Ru3AgNi2 (P3m1) / PET-OMat-S (machine-learned potential) / unit cell volume 81.47 Å³ / number of formula units Z 1 / volume per atom 13.58 Å³
LaPd4Sb (Cmmm) / DFT (r2SCAN) / unit-cell volume (12 atoms) 233.8 Å³ / volume per atom 19.48 Å³
Zn3CdS3Te (Cm, #8) / PET-MAD-S 1.6+D3(BJ) (machine-learned potential) / unit cell volume 362.9 Å³ / number of formula units Z 2
CsReO4 (I41/a) / DFT (r2SCAN) / unit cell volume 514.3 Å³ / number of formula units Z 4 / volume per atom 21.43 Å³
scandium aluminate (R3c, #161) / r²SCAN+rVV10 / conventional cell volume (hexagonal axes, 30 atoms) 290.1 Å³
ZrHfPb2O6 (R3m, #160) / DFT (PBE) / cell volume V (hexagonal axes) 444.9 Å³ / number of atoms in the cell 30
Sn2SeTe (P4/mmm) / MACE-MPA-0 (machine-learned potential) / unit cell volume 121.0 Å³ / number of atoms in the cell 4
ScYB4 (Pmmm, #47) / DFT (PBEsol) / unit cell volume (Z = 1) 65.25 Å³
LiAs3O8 (P21/c) / hybrid DFT (HSE06) / cell volume 217.7 Å³ / number of formula units Z 2
Ga4IrFeY2 (Amm2, #38) / DFT (r2SCAN) (remark: not the ground state) / unit-cell volume 288.7 Å³ / number of formula units Z 2 / volume per atom 18.04 Å³
VLi6Br8 (Fm-3m, #225) / DFT (r2SCAN) / cell volume (60 atoms) 1298 Å³
WNb2TaSe8 (P-6m2, #187) / GFN1-xTB (tight binding) / unit cell volume (Z = 1) 217.8 Å³ / volume per atom 18.15 Å³